Calculated properties

- Sr2YAgTe4 (P2/m): DFT-r2SCAN cell volume (Z = 1) 266.4 Å³